DFT results

Formula & Space group & Functional & Result \\
\hline
Ga$_3$Pt$_5$ & Cmmm, no. 65 & r2SCAN & fraction of incident solar radiation absorbed by a flat surface 44 %; Q$_{LSP}$ (−ε′/ε″) at 633 nm 0.00; R at 633 nm 49 %; luminous transmittance in daylight (10 nm film) 21 %; difference in reflectivity between polarization directions at a wavelength of 633 nm 4 points; ω$_p$,mid/ω$_p$,max (principal values) 0.85 \\
PtNb & P4/mmm, no. 123 & r2SCAN & fraction of incident solar radiation absorbed by a flat surface 36 %; Q$_{LSP}$ (−ε′/ε″) at 633 nm 0.26; R at 633 nm 65 %; luminous transmittance in daylight (10 nm film) 15 % \\
Ta$_{15}$HfO$_{35}$ & Pm, no. 6 & r2SCAN & fraction of incident solar radiation absorbed by a flat surface 83 %; Q$_{LSP}$ (−ε′/ε″) at 633 nm 0.00; R at 633 nm 16 %; luminous transmittance in daylight (10 nm film) 81 %; difference in reflectivity between polarization directions at a wavelength of 633 nm 5 points; ω$_p$,mid/ω$_p$,max (principal values) 0.93 \\
Ru$_2$Sr$_2$Ge & Immm, no. 71 & r2SCAN & fraction of incident solar radiation absorbed by a flat surface 45 %; Q$_{LSP}$ (−ε′/ε″) at 633 nm 0.22; R at 633 nm 56 %; luminous transmittance in daylight (10 nm film) 37 %; difference in reflectivity between polarization directions at a wavelength of 633 nm 29 points; ⟨ε$_2$^inter⟩ (λ = 800–2500 nm) 26.3 \\
Sr$_2$C$_6$P & P-6m2, no. 187 & r²SCAN+rVV10 & fraction of incident solar radiation absorbed by a flat surface 61 %; Q$_{LSP}$ (−ε′/ε″) at 633 nm 0.00; R at 633 nm 21 %; luminous transmittance in daylight (10 nm film) 72 %; difference in reflectivity between polarization directions at a wavelength of 633 nm 7 points; ω$_p$,mid/ω$_p$,max (principal values) 1 \\
Lu$_2$C$_2$Te & C2/m, no. 12 & r²SCAN+rVV10 & fraction of incident solar radiation absorbed by a flat surface 57 %; Q$_{LSP}$ (−ε′/ε″) at 633 nm 0.00; R at 633 nm 36 % \\
InCu$_2$Y$_2$ & P4/mbm, no. 127 & r2SCAN & fraction of incident solar radiation absorbed by a flat surface 41 %; Q$_{LSP}$ (−ε′/ε″) at 300 nm 0.47; R at 300 nm 51 %; luminous transmittance in daylight (10 nm film) 34 %; difference in reflectivity between polarization directions at a wavelength of 300 nm 1 points; ω$_p$,mid/ω$_p$,max (principal values) 0.65 \\
IrTa & Pmma, no. 51 & r2SCAN & fraction of incident solar radiation absorbed by a flat surface 39 %; Q$_{LSP}$ (−ε′/ε″) at 250 nm 0.07; R at 250 nm 50 %; luminous transmittance in daylight (10 nm film) 21 %; difference in reflectivity between polarization directions at a wavelength of 250 nm 1 points \\
LiAl2 & I41/amd & r2SCAN & fraction of incident solar radiation absorbed by a flat surface 22 %; Q$_{LSP}$ (−ε′/ε″) at 300 nm 2.57; R at 300 nm 82 %; luminous transmittance in daylight (10 nm film) 10 % \\
HfRh & Pm-3m & r2SCAN & fraction of incident solar radiation absorbed by a flat surface 38 %; Q$_{LSP}$ (−ε′/ε″) at 633 nm 0.95; R at 633 nm 60 %; luminous transmittance in daylight (10 nm film) 59 %; difference in reflectivity between polarization directions at a wavelength of 633 nm 0 points; ω$_p$,mid/ω$_p$,max (principal values) 1 \\
LuBr & R-3m, no. 166 & r²SCAN+rVV10 & fraction of incident solar radiation absorbed by a flat surface 74 %; Q$_{LSP}$ (−ε′/ε″) at 633 nm 0.00; R at 633 nm 23 %; visible light transmittance of a 10 nm thick film 57 % \\
Rh$_5$Sr$_2$B$_4$ & Fmmm, no. 69 & r2SCAN & fraction of incident solar radiation absorbed by a flat surface 49 %; Q$_{LSP}$ (−ε′/ε″) at 532 nm 0.00; R at 532 nm 45 %; luminous transmittance in daylight (10 nm film) 30 %; difference in reflectivity between polarization directions at a wavelength of 532 nm 12 points \\